Simulation summary

r2SCAN+rVV10 run on AsO5Sb [No. 5] finished: unit cell volume (Z = 4) = 291.2 Å³
LDA run on cubic Laves phase Pt2Tm finished: conventional cell volume (24 atoms) = 418.8 Å³